First-principles data

With r2SCAN+rVV10, we obtain for Mg(0001) on SiC(110) (zinc blende structure) a spacing of 1.84 Å. Calculations on Cu4ZnZr [F-43m, cubic] with r2SCAN yield a plasma energy of 1.7 eV, a root mean square Fermi speed of 0.30 ×10⁶ m/s, a coupling weighted logarithmic mean phonon energy of 16 meV, a coupling weighted root mean square phonon energy of 18 meV, a lambda times mean square phonon energy of 39 meV² and a phonon energy below which half of lambda lies of 16 meV. With r2SCAN+rVV10, we obtain for Ag2ICl6 [C2/c] a plasma frequency of 1.85 eV, a rms Fermi velocity of 3.24 ×10⁵ m/s, a resistivity times mean free path of 48.0 ×10⁻¹⁶ Ω m², a lowest plasma frequency of 0.13 eV, a highest plasma frequency of 3.19 eV and a resistivity times mean free path along best axis of 16.1 ×10⁻¹⁶ Ω m². With r2SCAN, we obtain for Al3Mn2V [P4mm, tetragonal] a nearest neighbours (V–Mn) of 2.55 Å and a nearest neighbours (Mn–Al) of 2.60 Å. Calculations on B2Ba3S6 [C2/c, monoclinic] with r2SCAN+rVV10 yield an elastic constant (C11) of 61.3 GPa, an elastic constant (C12) of 25.6 GPa, an elastic constant (C13) of 23.2 GPa, an elastic constant (C22) of 63.2 GPa, an elastic constant (C23) of 24.3 GPa and an elastic constant (C33) of 58.7 GPa. With HSE06, we obtain for a (10-10)-oriented surface of Cl6GeMnTl2 [R-3, rhombohedral] (8.3 Å film) (remark: not the ground state) a surface ionization energy of 6.81 eV. Calculations on PbSeO3 [P21/m] with r2SCAN yield a hole density of states mass of 2.8 m_e, an effective density of valence states at 300 K of 1.2e+20 per cm³ and a distance to the next valence band of 0.26 eV. With r2SCAN, we obtain for HgO6OsSr2 [R3, rhombohedral] an electron density of states mass of 11 m_e, an effective density of conduction states at 300 K of 8.6e+20 per cm³, a distance to the next conduction band of its spin of 0.03 eV, a hole mass of 13 m_e, a hole density of states mass of 10 m_e and an effective density of valence states at 300 K of 8.1e+20 per cm³.